First-principles data

Ti6IrSn [Amm2]; r²SCAN; unit cell volume 273.1 Å³; number of formula units Z 2; volume per atom 17.07 Å³
Bi4SnS7 [P-3m1]; r2SCAN+rVV10; cell volume (12 atoms) 310.1 Å³
Ca2Hg2FeO5 [R-3m]; PBEsol; unit-cell volume (hexagonal axes) 940.2 Å³; number of atoms in the cell 60
K2AgAuS2 [C2/m]; r2SCAN+rVV10; unit cell volume (Z = 2) 309.6 Å³; volume per atom 25.80 Å³
Ti5TaC6 [C2/m]; PET-OMat-S (machine-learned potential); volume of the conventional unit cell (Z = 2) 249.1 Å³
NbSiC2 [P3m1]; PET-OMAD-S (machine-learned potential); unit cell volume (Z = 2) 97.37 Å³
Ag2AuTlTiO4 [P-42m]; HSE06; cell volume (Z = 1) 184.6 Å³
NbCo4Al5 [P4/mmm]; r²SCAN; unit-cell volume 123.1 Å³; number of atoms in the cell 10; volume per atom 12.31 Å³
HgGeTe [P3m1]; r2SCAN+rVV10; unit-cell volume 81.27 Å³; number of atoms in the cell 3; volume per atom 27.09 Å³
Cd3ZnSe4 [P-43m]; r2SCAN+rVV10; volume of the conventional unit cell 214.2 Å³; number of formula units Z 1; volume per atom 26.78 Å³
LiSiNO [Pca21]; PBE; cell volume V (Z = 4) 160.7 Å³
Lu2SbO2 [I4/mmm]; SOGGA; cell volume (10 atoms) 178.9 Å³
Ti3CN2 [P-3m1]; PBE; unit cell volume 58.73 Å³; number of atoms in the cell 6
Ra2MgSi2O7 [P-421m]; r²SCAN; cell volume V 384.2 Å³; number of atoms in the cell 24; volume per atom 16.01 Å³
Ni3AgAs3 [Imma]; r2SCAN+rVV10; conventional cell volume (140 atoms) 2045 Å³
Au [R-3m]; PBEsol; cell volume (hexagonal axes, 9 atoms) 153.2 Å³
MnCl [Cmcm]; r2SCAN+U+rVV10; volume of the unit cell (8 atoms) 167.9 Å³
TaVSe5 [Pm]; PBE; unit cell volume 242.1 Å³; number of formula units Z 1
MgTeO3 [Pnma]; r2SCAN+U; unit cell volume (Z = 4) 242.6 Å³
Ti5VAl2C4 [P3m1]; PBEsol; unit cell volume (Z = 1) 145.3 Å³
SrBiF5 [C2/c]; HSE06; unit cell volume (28 atoms) 411.7 Å³
PbHfF8 [P4/mmm]; r2SCAN+rVV10; volume of the unit cell 134.5 Å³; number of atoms in the cell 10
HfFe4As2 [P42/mnm]; r²SCAN; cell volume 194.6 Å³; number of atoms in the cell 14; volume per atom 13.90 Å³
Be2Zn2TeSe3 [Pm]; HSE06; conventional cell volume 170.2 Å³; number of formula units Z 1